With r2SCAN+rVV10, we obtain for CHKN$_{4}$O [P2$_{1}$/c] an E above hull of 212 meV per atom, an energy of cohesion of 4.58 eV per atom and a density of 2.10 g/cm³.
Calculations on Cs3CeAc3S8 [R-3m] with r2SCAN+rVV10 yield an E above hull of 42 meV per atom, an energy of cohesion of 4.99 eV per atom, a density of 4.57 g/cm³ and a SOC-corrected formation energy of -2.140 eV per atom.